cubic Au3La3Sb4 (I-43d) by DFT (PBE) → unit cell volume 1074 Å³, number of formula units Z 4
orthorhombic Bi2Ca (Cmcm) by r2SCAN meta-GGA → unit cell volume (Z = 4) 374.3 Å³, volume per atom 31.19 Å³
tetragonal CrMnMg2Te4 (I-42m) by DFT (PBE) → conventional cell volume (Z = 2) 522.6 Å³
CdAl2GeO6 (R3) by DFT (PBE) → unit cell volume (hexagonal axes) 300.9 Å³, number of atoms in the cell 30
hexagonal NiYP (P6_3/mmc) by HSE06 hybrid DFT → unit cell volume (Z = 2) 99.95 Å³
rhombohedral CuGePSe (R3m) by HSE06 hybrid DFT → cell volume V (hexagonal axes, Z = 3) 245.5 Å³
orthorhombic NbTiCN (Pmm2) by DFT (PBEsol) → unit cell volume 42.13 Å³, number of formula units Z 1
trigonal RhY3Sb3 (P3m1) by DFT (PBEsol) → conventional cell volume (7 atoms) 184.1 Å³, volume per atom 26.30 Å³
orthorhombic SnSi2CGe2 (Imm2) by DFT-LDA → conventional cell volume 220.2 Å³, number of atoms in the cell 12, volume per atom 18.35 Å³
Cu2TlSe2 (I4/mmm) by DFT (PBEsol) → unit cell volume 202.0 Å³, number of atoms in the cell 10
Ga3Al4As6Sb (Imm2) by GFN1-xTB (tight binding) → conventional cell volume 651.4 Å³, number of formula units Z 2
Cs4Cu4MgCoAlF24 (P2/m) by r2SCAN+U → unit cell volume 530.6 Å³, number of formula units Z 1